Computed values

We ran HSE06 on Ga2AlP3 (space group I-4m2) (+2% biaxial strain in the (001) plane) and found that its theoretical VBM–CBM gap is 2.1 eV.
When unstrained CeO2 (Fm-3m) is measured, the band gap is 3.2 eV (approximate value). When ceria (cerium dioxide) (-4.5% biaxial strain in the (110) plane) is calculated with r2SCAN0+SOC, the theoretical VBM–CBM gap is 4.6 eV.
When Rb3Ge2Cl7 (space group No. 139) is calculated with HSE06, the theoretical VBM–CBM gap is 1.7 eV.
When AgSb4Te7 (space group No. 164) is calculated with HSE06+D3, the theoretical VBM–CBM gap is 0.0 eV.
When PaInGe2 (space group P4/mmm) is calculated with HSE06, the theoretical VBM–CBM gap is 0.0 eV.
We ran WC on Ga4AlBSb6 (space group No. 156) and found that its theoretical VBM–CBM gap is 0.0 eV.
When Sr5In2P6 (space group Pbam) is calculated with HSE06, the theoretical VBM–CBM gap is 1.0 eV.
We ran HSE06 on MnAm2SbO7 (space group No. 74) and found that its theoretical VBM–CBM gap is 0.7 eV.
When AgZn2AlS3O (space group No. 8) is calculated with HSE06, the theoretical VBM–CBM gap is 2.3 eV.
We ran r2SCAN on Cu2Au2Bi (space group No. 127) and found that its theoretical VBM–CBM gap is 0.0 eV.
When Ti2BiAs (space group No. 166) (on the lattice of Zr2BiAs) is calculated with LDA, the theoretical VBM–CBM gap is 0.0 eV.
We ran HSE06 on Ho6WN6F6 (space group R-3) (remark: 4f levels left out) and found that its theoretical VBM–CBM gap is 3.0 eV.